Q: What does hybrid DFT (HSE06) give for rhombohedral MgC2S2O6F6 [No. 148]?
A: The high-frequency dielectric constant is 2.08, the refractive index n is 1.44, the birefringence Δn is 0.011, the below-gap reflectance is 0.033 and the α_el is 13.5 Å³ per formula unit.